Simulation summary

| compound | symmetry | method | atomic volume [Å^3/atom] |
|---|---|---|---|
| NbMoN2 | P-6m2 | r2SCAN+D3(BJ) | 10.4 |